According to EAM (force field), Co2Cu2Ni3 (No. 160) has a conventional cell volume (hexagonal axes, Z = 3) of 235.8 Å³.

At the r2SCAN level, Ag3PtY4 (No. 25) shows a unit-cell volume (Z = 1) of 191.8 Å³ and a volume per atom of 23.97 Å³.

At the rVV10 level, SeTe3W2 (No. 164) shows a conventional cell volume of 302.8 Å³, a number of formula units Z of 2 and a volume per atom of 25.24 Å³.

According to r2SCAN+rVV10, BiSnTe2 (No. 166) has a cell volume (hexagonal axes) of 383.0 Å³ and a number of formula units Z of 3.

At the r2SCAN level, HfO6Sc2Zn (No. 146) shows a volume of the unit cell (hexagonal axes) of 349.6 Å³, a number of formula units Z of 3 and a volume per atom of 11.65 Å³.

According to HISS, As2Ir2Sr (No. 139) has a volume of the conventional unit cell of 197.8 Å³ and a number of formula units Z of 2.

At the r2SCAN+rVV10 level, Ce2MnSe6Tl3 (No. 12) shows a conventional cell volume of 683.0 Å³ and a number of atoms in the cell of 24.

At the PBE level, Ag (Fm-3m) shows a cell volume V (4 atoms) of 71.27 Å³ and a volume per atom of 17.82 Å³.

According to r2SCAN+rVV10, Ca4S3 (I-43d) has a unit cell volume of 609.0 Å³, a number of atoms in the cell of 28 and a volume per atom of 21.75 Å³.

At the r2SCAN level, Mg9Si5 (No. 148) shows a volume of the unit cell (hexagonal axes) of 1643 Å³ and a number of formula units Z of 6.

At the HSE06 level, CaPbSr (No. 62) shows a unit cell volume (12 atoms) of 424.0 Å³.

At the r2SCAN level, AgAl2BaSn (No. 129) shows a unit cell volume of 253.5 Å³ and a number of atoms in the cell of 10.

According to SevenNet-0 (machine-learned potential), AlInN7Sc4Y (No. 8) has a unit cell volume of 329.1 Å³, a number of formula units Z of 2 and a volume per atom of 11.75 Å³.

At the r2SCAN level, Li2NbO2F (P63/mmc) shows a volume of the unit cell of 108.8 Å³ and a number of atoms in the cell of 12.

At the r2SCAN level, P2Se6Sr (No. 2) shows a conventional cell volume (9 atoms) of 249.6 Å³ and a volume per atom of 27.73 Å³.

According to PBEsol, As2Ni (No. 225) has a unit cell volume (12 atoms) of 193.3 Å³.

According to PBEsol, HfP (Fm-3m) has a unit cell volume (Z = 4) of 140.0 Å³.

At the HSE06 level, Ga3N8Sc5 (No. 35) shows a unit cell volume (32 atoms) of 341.2 Å³.

At the HSE06 level, O2Sn (No. 8) shows a cell volume (18 atoms) of 238.9 Å³.

According to HSE12s, Ca3Ge10Sr3 (No. 5) has a conventional cell volume (32 atoms) of 783.9 Å³.

At the HSEsol level, HfMoSb4 (No. 8) shows a unit cell volume (12 atoms) of 265.1 Å³ and a volume per atom of 22.09 Å³.

According to PBEsol, CdCuO2 (P-4m2) has a cell volume V of 46.93 Å³ and a number of atoms in the cell of 4.

At the SevenNet-0 (machine-learned potential) level, AlB3Cr (No. 8) shows a unit-cell volume (Z = 2) of 89.86 Å³.

According to WC, TiMo (Pm-3m) has a unit cell volume of 30.91 Å³ and a number of atoms in the cell of 2.